Simulation summary

2H delafossite cuprous chromite(10-11) surface, half a plane of Cr termination above O
functional: r2SCAN+U
ESS − EV (filled surface states): 0.21 eV
energy of the lowest unoccupied surface state below the CBM: 0.99 eV
directionally averaged tensile surface stress: 0.1 N/m